Calculated properties

YScAl2 (P4/mmm) by r2SCAN meta-GGA -> volume of the conventional unit cell 85.36 Å³, number of formula units Z 1, volume per atom 21.34 Å³
YSc2N3 (Immm, no. 71) by GGA-PBEsol -> volume of the conventional unit cell 147.0 Å³, number of atoms in the cell 12
TiSn2O6 (P42/mnm, no. 136) by HSE06 hybrid DFT -> volume of the conventional unit cell (Z = 2) 206.1 Å³
Ca2TiNbO6 (P4/mmm, no. 123) by GGA-PBEsol -> volume of the conventional unit cell 120.1 Å³, number of formula units Z 1
BC2As (Pmm2, no. 25) by GGA-PBEsol -> volume of the conventional unit cell 36.73 Å³, number of formula units Z 1
zinc monoxide (P63mc, no. 186) by r2SCAN meta-GGA -> volume of the conventional unit cell (Z = 4) 94.40 Å³
Sr2MgP2 (Pnma, no. 62) by r2SCAN meta-GGA -> volume of the conventional unit cell (20 atoms) 545.6 Å³
InGa2As3 (P3m1, no. 156) by PBEsol+D3(BJ) -> volume of the conventional unit cell (Z = 1) 144.0 Å³, volume per atom 23.99 Å³
Fe2NiSi6 (Immm, no. 71) by r2SCAN meta-GGA -> volume of the conventional unit cell 229.9 Å³, number of formula units Z 2, volume per atom 12.77 Å³
SiGe (Pmma, no. 51) by Tersoff (force field) -> volume of the conventional unit cell 85.10 Å³, number of formula units Z 2
Zn8Te7S (F-43m) by HSE06 hybrid DFT -> volume of the conventional unit cell 1779 Å³, number of formula units Z 4
Zr2PbN (P63/mmc, no. 194) by r2SCAN meta-GGA -> volume of the conventional unit cell (8 atoms) 143.2 Å³
Mg2Si (Fm-3m) by GGA-PBEsol -> volume of the conventional unit cell 252.7 Å³, number of formula units Z 4
CaFCl (F-43m, no. 216) by DFT-LDA -> volume of the conventional unit cell 218.1 Å³, number of atoms in the cell 12, volume per atom 18.17 Å³
Ga2TaO3 (P21/m, no. 11) by r2SCAN meta-GGA -> volume of the conventional unit cell (Z = 2) 211.1 Å³
LaHAt2 (P63/mmc, no. 194) by PET-MAD-S 1.6+D3(BJ) (machine-learned potential) -> volume of the conventional unit cell 258.6 Å³, number of atoms in the cell 8, volume per atom 32.33 Å³
Ti3MoRu2 (Cmmm, no. 65) by PET-OMat-S (machine-learned potential) -> volume of the conventional unit cell (12 atoms) 180.0 Å³, volume per atom 15.00 Å³
Hf4SiC2As (P-6m2, no. 187) by r²SCAN+SOC -> volume of the conventional unit cell 125.0 Å³, number of formula units Z 1
AuMnV2O7 (C2, no. 5) by GGA-PBE -> volume of the conventional unit cell (Z = 2) 293.9 Å³
MgLaTiO4 (I4mm) by GGA-PBEsol -> volume of the conventional unit cell (Z = 2) 169.4 Å³
Hf5NiSb3 (P63/mcm, no. 193) by r²SCAN+rVV10 -> volume of the conventional unit cell (18 atoms) 354.8 Å³
HfTi3O8 (C2/m) by MACE-MPA-0 (machine-learned potential) -> volume of the conventional unit cell (24 atoms) 267.9 Å³
TaMnSi4 (C2/m) by GGA-PBE -> volume of the conventional unit cell (Z = 2) 159.3 Å³
CaPd3O4 (Pm-3n, no. 223) by GGA-PBE -> volume of the conventional unit cell (Z = 2) 196.8 Å³